Simulation summary

With HSE06, we obtain for ordered AlSi0.5Ge0.5Te3 (Cm) (remark: doubtful: it includes the strain energy of another functional's geometry) an enthalpy of mixing ΔH_mix from the C2/m end members AlSiTe3 and AlGeTe3 of 1.113 meV/atom.